## SrCaRu2O6 (space group C2/m)
SevenNet-0 (machine-learned potential) results
unit cell volume: 480.1 Å³
number of formula units Z: 4

## In4Te3 (space group Pnnm)
r2SCAN+rVV10 results
unit cell volume (Z = 4): 898.8 Å³

## C6H6N4O2 (space group P-1)
HSE06+D3 results
unit cell volume (36 atoms): 331.7 Å³

## SnGe2Si5 (space group Pmm2)
DFT (PBEsol) results
unit cell volume: 177.9 Å³
number of formula units Z: 1

## Ta3Pt4Cu (space group Pmmm)
DFT (PBEsol) results
unit cell volume: 122.7 Å³
number of atoms in the cell: 8
volume per atom: 15.34 Å³

## Na3NbSe4 (space group P-43m)
HSE06 hybrid DFT results
unit cell volume: 366.5 Å³
number of formula units Z: 1
volume per atom: 45.81 Å³

## AgAlO2 (space group Pna21)
DFT-LDA results
unit cell volume: 193.6 Å³
number of atoms in the cell: 16

## Mg6AgIn (space group P4/mmm)
DFT (PBE) results
unit cell volume (8 atoms): 173.0 Å³